First-principles data

When trigonal Co4MoTa (#164) is calculated with r²SCAN, the DOS(E_F) is 0.97 per eV per atom.
When orthorhombic SnGaAg2Sr (#44) is calculated with r²SCAN, the DOS(E_F) is 0.49 per eV per atom.
We ran r²SCAN on hexagonal Ga3CuY3Ge2 (#189) and found that its DOS(E_F) is 0.35 per eV per atom.
We ran r²SCAN on triclinic AuVNb (#2) and found that its DOS(E_F) is 0.76 per eV per atom.
When rhombohedral Y2AsSe (#166) is calculated with r²SCAN, the DOS(E_F) is 0.34 per eV per atom.
When CaAu8Zn2 (C2/m) is calculated with r²SCAN, the DOS(E_F) is 0.21 per eV per atom.
We ran r²SCAN on orthorhombic AgZr4N2 (#63) and found that its DOS(E_F) is 0.35 per eV per atom.
When orthorhombic IrV2B2 (#58) is calculated with r²SCAN, the DOS(E_F) is 0.50 per eV per atom.